compound & symmetry & method & compression modulus [GPa] \\
\hline
Sc$_5$Co$_4$Pd & P4/mmm, no. 123 & r2SCAN & 103 \\